Calculated properties

- rhombohedral In$_3$Ga$_4$AlN$_8$ (R3m, no. 160), V$_{\mathrm{In}}^{0}$ defect (site 3 of 3), 48-atom cell: HSE06 hybrid DFT computed widest gap near the Fermi level 0.645 eV, computed gap between filled and empty levels 0.645 eV, net spin moment of the cell 3 μB, largest spin moment on one atom 0.664 μB
- RbNaS (P4/nmm), Na vacancy: r²SCAN+rVV10 with HSE06 band edges (remark: further charges may be stable) zero phonon line (electron capture at charge 0) 2.48 eV, relaxation energy (electron capture at charge 0) 0.52 eV, mean phonon energy (electron capture at charge 0) 22 meV, lower bound on the Huang Rhys factor (electron capture at charge 0) 23.6, classical barrier to nonradiative capture (electron capture at charge 0) 1.87 eV, emission peak if radiative (electron capture at charge 0) 1.96 eV
- KNaHgS2 (Cmme): r²SCAN+SOC valence spin splitting 0.00 meV, valence spin splitting coefficient α 0.00 eV Å, conduction spin splitting 0.00 meV, conduction spin splitting coefficient α 0.00 eV Å
- rhombohedral CaGe(BO$_3$)$_2$ (R-3, no. 148), Li$_{\mathrm{Ca}}$ defect, in the growth that favours it most: r²SCAN with HSE06 band edges (remark: further charges may be stable) formation energy with Fermi level at valence band top (charge +1) 2.96 eV, formation energy with Fermi level at valence band top (charge 0) 2.23 eV, formation energy with Fermi level at valence band top (charge -1) 3.89 eV
- triclinic aluminum vanadate (P-1, no. 2), Si$_{\mathrm{Al}}$ defect, site 2i at 0.46 0.38 0.71: HSE06 hybrid DFT (remark: further charges may be stable) transition level above valence band (+1/0) 3.16 eV, transition level below conduction band (+1/0) 1.56 eV
- orthorhombic Ca$_2$Au$_9$Zn$_3$ (C222, no. 21): r2SCAN meta-GGA states at Fermi level with spin-orbit coupling 0.29 per eV per atom
- Ca3Rh2H (C2/c): r2SCAN meta-GGA unscreened plasma energy of free electrons 2.43 eV, least unscreened plasma energy over polarisations 1.71 eV, lowest plasmon 9.11 eV, sunlight absorbed by an opaque piece 53 %, daylight through a 10 nm film 27 %, width of hyperbolic range 0.00 eV
- orthorhombic BaPdAl (Pbcm, no. 57): r2SCAN meta-GGA field gradient Vzz (Ba) -14.4 ×10²¹ V/m², field gradient's asymmetry (Ba) 0.06, quadrupole coupling size (Ba) 82.1 MHz, highest NQR line (Ba) 41.1 MHz, field gradient Vzz (Pd) 8.92 ×10²¹ V/m², field gradient's asymmetry (Pd) 0.06
- orthorhombic Ba$_3$ThSe$_7$ (Imm2, no. 44): r²SCAN+rVV10 field gradient Vzz (Th) -10.7 ×10²¹ V/m², field gradient's asymmetry (Th) 0.73, quadrupole coupling size (Th) 807 MHz, highest NQR line (Th) 223 MHz
- LaZrIn2 (P4/mmm): r2SCAN meta-GGA quadrupole coupling size (Zr) 20.1 MHz, highest NQR line (Zr) 6.02 MHz, field gradient Vzz (In) -12.7 ×10²¹ V/m², field gradient's asymmetry (In) 0.00, quadrupole coupling size (In) 238 MHz, highest NQR line (In) 39.6 MHz
- orthorhombic YMg$_4$Ga$_2$ (Cmmm, no. 65): r2SCAN meta-GGA mean Bader charge (Y) 1.62 e, mean Bader charge (Mg) 0.97 e, mean Bader charge (Ga) -2.58 e
- monoclinic LaV(PO$_4$)$_2$ (C2/m, no. 12): r²SCAN+SOC orbital moments (spins along b, V) -0.038 μB
- monoclinic K$_3$BaCe$_2$O$_6$ (C2/m, no. 12): r²SCAN+U field gradient Vzz (Ba) 20.1 ×10²¹ V/m², field gradient's asymmetry (Ba) 0.03, quadrupole coupling size (Ba) 114 MHz, highest NQR line (Ba) 57.2 MHz
- monoclinic RbNaRuO$_4$ (P2$_1$/m, no. 11): r²SCAN shifted to the HSE06 gap computed onset above band gap 0.05 eV, onset of direct absorption at 10 per μm 2.83 eV, direct absorption at 589 nm 0.00 per μm, efficiency of an ideal solar cell 0.5 μm thick by direct absorption 6.8 %
- rhombohedral CdIn$_4$As$_4$S (R3m, no. 160), self-trapped electron: r²SCAN+rVV10 (remark: no self-trapped carrier was found) trapping energy 0.00 eV
- orthorhombic LaScInN$_3$ (Imm2, no. 44): PET-OMat-S+D3(BJ) (machine-learned potential) (remark: doubtful: it relaxed to a cell whose proportions differ from the given one's by over 8%) lowest optical phonon at the zone centre (negative if imaginary) 99.68 cm⁻¹
- rhombohedral Ti$_2$In$_2$N (R-3m, no. 166), N$_{\mathrm{i}}$ defect: r2SCAN meta-GGA binding energy of one added N atom 0.02 eV, volume that one added N atom takes up 6.4 Å³, change of the cell's net moment with one N atom added 0.00 μB
- orthorhombic Ni$_2$Pt$_2$Cu (Immm, no. 71): r2SCAN meta-GGA electrons per atom (filled shells, Ni 3d) 8.8, band centre from the Fermi level (filled shells, Ni 3d) -2.00 eV, electrons per atom (filled shells, Pt 5d) 9.0, band centre from the Fermi level (filled shells, Pt 5d) -3.62 eV, electrons per atom (filled shells, Cu 3d) 9.7, band centre from the Fermi level (filled shells, Cu 3d) -2.68 eV
- V3W2Cr4 (P-3m1): r2SCAN meta-GGA field gradient Vzz (W) 1.11 ×10²¹ V/m², field gradient's asymmetry (W) 0.00
- SrMnAgP (P4/nmm): r2SCAN meta-GGA elastic constant (C11) 104 GPa, elastic constant (C12) 33.4 GPa, elastic constant (C13) 26.9 GPa, elastic constant (C33) 75.0 GPa, elastic constant (C44) 13.6 GPa, elastic constant (C66) 39.9 GPa
- (11-20)-oriented trigonal Hg$_2$ZnTe$_3$ surface (P3m1, no. 156), 9.0 Å film: r²SCAN+D3(BJ)-ATM surface energy 0.24 J/m²
- Li2MgRh2O6 (C2/m): r2SCAN meta-GGA volume 10.0 Å³ per atom
- triclinic Ca$_{15}$Ge$_7$Si$_2$O$_{32}$ (P1, no. 1): r2SCAN meta-GGA density 3.48 g/cm³, energy above competing phases 32 meV/atom, cohesive energy 5.66 eV/atom
- cubic Zr$_4$C$_3$P (Pm-3m, no. 221): DFT (PBEsol) longitudinal speed of sound in a polycrystal 7.856 km/s, transverse speed of sound in a polycrystal 4.716 km/s, elastic Debye temperature 642.7 K